* Nb7MoN12 [Pm], neutral N vacancy: DFT (r2SCAN) change in net magnetic moment per vacancy 0.00 Bohr magnetons